Task: estimate the DFT-LDA result for BaZnF4 (space group Cmc21) (remark: of the electrons alone, at long wavelengths).
Answer: refractive index 1.62 and birefringence 0.0355
Experimentally, it has a refractive index of 1.524 (at 530 nm, greatest principal value).

Q: What does r2SCAN with HSE06 band edges give for an Al_Zn center in Mg3ZnO4 (space group Pm-3m) (Δμ at the growth limit of lowest defect ΔHf)?
A: The formation energy with Fermi level in mid gap is -0.24 eV.

Q: What does r2SCAN+rVV10 give for Ca2Ta2O7(110) (Fd-3m) on LuNiSb(110) (F-43m)?
A: The work of separation is 1.07 J/m², the shortest distance across is 2.05 Å and the interface dipole is -0.09 eV.

Task: estimate the r2SCAN with spin–orbit coupling result for La2O2(CO3) (space group Ama2).
Answer: r2SCAN gap with the coupling 4.36 eV

Task: estimate the r2SCAN meta-GGA result for Zn3MnS4 (space group Pmn2_1).
Answer: energy of formation -0.94 eV/atom

Task: estimate the r2SCAN meta-GGA result for Cu2HgSnSe2S2 (space group C2).
Answer: bulk modulus 65 GPa

Task: estimate the r2SCAN+rVV10 result for BaAg2HfS4 (space group I222).
Answer: hole mass (along c) 0.35 m_e, hole mass (along a) 0.51 m_e and hole mass (along b) 0.52 m_e

Q: What does HSE06 hybrid DFT give for a Ti_Ta center in a-O0.7143Ta0.2857 (mean value for the sites sampled) (remark: this method missed its lab check; a learned potential made the glass; only 1 of 6 sites gave a value)?
A: The vertical level above valence band (charge -1 to -2) is 5.13 eV, the vertical level below conduction band (charge -1 to -2) is -0.29 eV, the vertical level above valence band (charge -3 to -2) is 3.81 eV and the vertical level below conduction band (charge -3 to -2) is 1.04 eV.

Q: What does DD-RSH-CAM with spin-orbit coupling give for CuAl5Se8 (space group F-43m)?
A: The calculated band gap is 1.90 eV.

Task: estimate the r2SCAN+rVV10 result for K2SrUTe4 (space group P2/m).
Answer: volume 37.6 Å³/atom

Q: What does r2SCAN meta-GGA give for BaYZn3GaO7 (space group P6_3mc)?
A: The nearest neighbours (Ga–O) is 1.84 Å, the nearest neighbours (Zn–O) is 1.92 Å, the nearest neighbours (Y–O) is 2.23 Å and the nearest neighbours (Ba–O) is 2.82 Å.

Q: What does r2SCAN meta-GGA give for PbGa2O4 (space group Ama2) (at 300 K)?
A: The frequency below which heat is carried in 100 nm grains (50%) is 64 cm-1 and the frequency below which heat is carried in 100 nm grains (90%) is 339 cm-1.

Q: What does r2SCAN+rVV10 give for CrSbSe3 (space group P2_1/m)?
A: The layer ionisation energy is 5.17 eV, the layer electron affinity is 4.70 eV, the layer net moment is 3 μB per formula unit, the layer thickness between outermost nuclei is 6.46 Å, the layer strain when freed is 0.0 % and the layer spacing in the crystal is 9.48 Å.

Q: What does r2SCAN meta-GGA give for Y4SnC2Bi (space group P-6m2)?
A: The elastic constant (C11) is 151 GPa, the elastic constant (C12) is 50.7 GPa, the elastic constant (C13) is 49.9 GPa, the elastic constant (C33) is 158 GPa and the elastic constant (C44) is 46.9 GPa.

Q: What does r2SCAN meta-GGA give for the Co5Pt2(001) surface (space group C2/m) (11.4-Å-thick slab)?
A: The surface energy is 2.03 J/m2.

Q: What does r2SCAN meta-GGA give for KLaGeS4 (space group P2_1) (remark: signs depend on the cell's orientation)?
A: The second-harmonic coefficient (d22) is 5.90 pm/V, the second-harmonic coefficient (d16) is -2.40 pm/V, the second-harmonic coefficient (d23) is -1.54 pm/V and the second-harmonic coefficient (d14) is -0.04 pm/V.

Task: estimate the r2SCAN+rVV10 result for W(111) (Pm-3n) on InSe(0001) (R3m).
Answer: shortest distance across 2.55 Å and interface dipole -0.73 eV

Q: What does r2SCAN meta-GGA give for Cu2SiSe3 (space group Cm) (ordered, space group Cm, 50% unlike pairs)?
A: The calculated band gap is 0.00 eV.

Q: What does r2SCAN meta-GGA give for La3AgIn2 (space group P4/mmm)?
A: The resistivity times mean free path along worst axis is 22.0 ×10⁻¹⁶ Ω m² and the spin polarisation of current is -13 %.

Task: estimate the r2SCAN meta-GGA result for Ca2Zn4GaSi3 (space group P-4m2).
Answer: field gradient Vzz (Ca) 1.18 ×10²¹ V/m², field gradient's asymmetry (Ca) 0.30, quadrupole coupling size (Ca) 1.16 MHz, highest NQR line (Ca) 0.246 MHz, field gradient Vzz (Ga) -8.88 ×10²¹ V/m² and field gradient's asymmetry (Ga) 0.00

Q: What does r2SCAN meta-GGA give for Sc3ZnAl2 (space group P4/mmm)?
A: The states at the Fermi level per eV per atom of its element (Sc 3d) is 0.78, the states at the Fermi level per eV per atom of its element (Zn 3d) is 0.018 and the states at the Fermi level per eV per atom of its element (Al 3p) is 0.15.

Task: estimate the r2SCAN+rVV10 result for Ge3As2P (space group C2/m).
Answer: energy of formation -0.04 eV/atom

Task: estimate the r2SCAN+rVV10 result for C40H24F4N2O8Rh2 (space group P-1).
Answer: shear modulus 4.4 GPa, Young's modulus 11.6 GPa, Poisson ratio 0.31, density 1.66 g/cm³, hydrostatic bulk modulus 9.6 GPa and universal anisotropy index 4.1

Q: What does r2SCAN meta-GGA give for PtCuAl2 (space group Fm-3m)?
A: The absorption of a small sphere in water (400 to 700 nm) is 17 μm²/μm³ and the absorption of a small sphere in water (700 to 1350 nm) is 8.2 μm²/μm³.